Formula & Space group & Functional & Remark & Result \\
\hline
monoclinic Nb₂PtGa & P2₁/m & DFT (r2SCAN) & - & C46 12.7 GPa \\
monoclinic Sc₈SiTe₃ & Pm & DFT (r2SCAN) & - & C11 145 GPa; C12 45.6 GPa; C13 40.9 GPa; C22 118 GPa; C23 54.0 GPa; C33 121 GPa \\
La2Ti2O7 & C2/m & DFT (r2SCAN) & - & C44 35.3 GPa; C55 46.0 GPa; C66 29.2 GPa; C15 -4.0 GPa; C25 32.5 GPa; C35 9.7 GPa \\
ZrTi3Sb4 & R3 & DFT (r2SCAN) & - & C11 178 GPa; C12 68.5 GPa; C13 78.4 GPa; C33 178 GPa; C44 67.5 GPa; C14 10.5 GPa \\
La8NiAl2 & C2/m & DFT (r2SCAN) & - & C44 18.8 GPa; C55 16.6 GPa; C66 20.0 GPa; C15 -5.1 GPa; C25 7.0 GPa; C35 -2.5 GPa \\
orthorhombic CsAlSiO₄ & Pna2₁ & DFT (r2SCAN) & - & C11 50.8 GPa; C12 44.6 GPa; C13 39.5 GPa; C22 101 GPa; C23 23.4 GPa; C33 129 GPa \\
orthorhombic Al₅Ge & Cmmm & DFT (r2SCAN) & - & C44 25.5 GPa; C55 29.2 GPa; C66 28.4 GPa \\
monoclinic Ti₂CoIn & C2/m & DFT (r2SCAN) & - & C44 41.6 GPa; C55 65.0 GPa; C66 48.9 GPa; C15 14.5 GPa; C25 -6.9 GPa; C35 -6.4 GPa \\
BiSc2MoO8 & Cmmm & DFT (r2SCAN) & - & C44 74.3 GPa; C55 89.7 GPa; C66 32.7 GPa \\
orthorhombic YSc₂Cu & Cmcm & DFT (r2SCAN) & - & C44 21.8 GPa; C55 38.7 GPa; C66 41.6 GPa \\
cubic MgNi₂ & Fd3̄m & DFT (r2SCAN) & - & C11 214 GPa; C12 101 GPa; C44 83.6 GPa \\
Hf2ZrSb & Cmcm & DFT (r2SCAN) & - & C55 94.7 GPa; C66 19.5 GPa \\
Ag2ZnGa6 & C2/m & DFT (r2SCAN) & elastically unstable & C11 141 GPa; C12 58.5 GPa; C13 38.2 GPa; C22 109 GPa; C23 60.3 GPa; C33 50.8 GPa \\
tetragonal Pr₂Pt₂In & P4/mbm & DFT (r2SCAN) & - & C11 118 GPa; C12 80.6 GPa; C13 80.5 GPa; C33 130 GPa; C44 44.1 GPa; C66 41.5 GPa \\
MgPd2Al & P4/mmm & DFT (r2SCAN) & - & C11 163 GPa; C12 113 GPa; C13 112 GPa; C33 138 GPa; C44 76.4 GPa; C66 68.2 GPa \\
monoclinic CuV₃O₈ & Cm & PBEsol+U & - & C46 2.6 GPa \\
SrPd4Ge12 & Im-3 & DFT (r2SCAN) & - & C11 127 GPa; C12 82.9 GPa; C44 4.8 GPa \\
Nd3Co4Sn13 & Pm-3n & DFT (r2SCAN) & - & C11 158 GPa; C12 53.0 GPa; C44 45.8 GPa \\
monoclinic Nd₂MgRuO₆ & P2₁/c & DFT (r2SCAN) & - & C46 -3.5 GPa \\
KPrF4 & Pnma & DFT (r2SCAN) & - & C44 23.7 GPa; C55 31.1 GPa; C66 36.8 GPa \\
rhombohedral Ba₂Pd₃In & R3̄m & DFT (r2SCAN) & - & C11 90.7 GPa; C12 36.4 GPa; C13 53.2 GPa; C33 115 GPa; C44 8.9 GPa; C14 2.1 GPa \\
Ba5Te4Se & Immm & r²SCAN+rVV10 & - & C11 58.5 GPa; C12 9.6 GPa; C13 33.2 GPa; C22 81.0 GPa; C23 9.5 GPa; C33 58.6 GPa \\
orthorhombic Y₃RuIr₂In₂Sn & Amm2 & DFT (r2SCAN) & - & C44 28.4 GPa; C55 54.3 GPa; C66 51.3 GPa \\
Cu3Te2Se & Imm2 & DFT (r2SCAN) & - & C44 16.5 GPa; C55 18.6 GPa; C66 6.4 GPa \\